[r2SCAN+U] barium copper oxide BaCu₁₄O₈ (space group P3₁21): cell volume V = 968.8 Å³, number of formula units Z = 3
[MACE-MPA-0+D3(BJ) (machine-learned potential)] La3ReO8 (space group Cmcm): cell volume V (48 atoms) = 676.2 Å³